First-principles data

Hg2Zn3Se4Te in Imm2 by MACE-MPA-0 (machine-learned potential) -> unit cell volume 551.9 Å³, number of atoms in the cell 20
C10H10N12NiO2 in P21/c by r2SCAN+rVV10 -> unit cell volume (Z = 2) 668.5 Å³
Ca7Si2Sb2 in R-3m by r²SCAN -> unit cell volume (hexagonal axes) 1063 Å³, number of formula units Z 3
SiVP3 in Pnma by GGA-PBE -> unit cell volume 348.8 Å³, number of atoms in the cell 20
cubic perovskite KCdF3 by PBE+D4 -> unit cell volume 87.99 Å³, number of atoms in the cell 5
MoSSe in P-6m2 by DFT-LDA -> unit cell volume (6 atoms) 109.1 Å³
cubic CdTe by PET-OMAD-S+D3(BJ) (machine-learned potential) -> unit cell volume (8 atoms) 263.7 Å³
PtPd5Si3 in Amm2 by PET-OMat-S (machine-learned potential) -> unit cell volume 261.5 Å³, number of atoms in the cell 18
alpha-SnS by PET-OMAD-S (machine-learned potential) -> unit cell volume 185.6 Å³, number of atoms in the cell 8
HfZrS4 in P-3m1 by r2SCAN+rVV10 -> unit cell volume 135.2 Å³, number of atoms in the cell 6
CsCl-type ZrRu by DFT-LDA -> unit cell volume 32.84 Å³, number of atoms in the cell 2
CsZnTlCl4 in I4mm by r2SCAN+SOC -> unit cell volume 418.7 Å³, number of atoms in the cell 14, volume per atom 29.90 Å³
KLiBr2 in Cmcm by r2SCAN+rVV10 -> unit cell volume 457.6 Å³, number of formula units Z 4, volume per atom 28.60 Å³
PbBeF4 in P-3m1 by HSE06+D3 -> unit cell volume (Z = 2) 172.2 Å³
FeTiF7 in I4122 by r2SCAN+U -> unit cell volume 1083 Å³, number of formula units Z 8
In2Ag3Bi2 in C2/m by GGA-PBE -> unit cell volume 344.1 Å³, number of atoms in the cell 14, volume per atom 24.58 Å³
Co2Mn2Si3PN8 in P-4 by r²SCAN -> unit cell volume (16 atoms) 162.9 Å³
V7Cr in I4/mmm by HSE -> unit cell volume 204.0 Å³, number of formula units Z 2
TiTaSb in I4/mmm by r²SCAN -> unit cell volume (Z = 4) 234.5 Å³
VO2(ClO2) in P21 by r2SCAN+rVV10 -> unit cell volume 158.3 Å³, number of atoms in the cell 12, volume per atom 13.19 Å³
hexagonal La2O3 in P-3m1 by r²SCAN -> unit cell volume (5 atoms) 82.05 Å³
Bi3Mn2SbS8 in Cm by r2SCAN+rVV10 -> unit cell volume 650.2 Å³, number of formula units Z 2
SrCu2Sn in P63/mmc by GGA-PBEsol -> unit cell volume 177.3 Å³, number of formula units Z 2
hexagonal close-packed Ag by PET-OMAD-S (machine-learned potential) -> unit cell volume (2 atoms) 33.28 Å³, volume per atom 16.64 Å³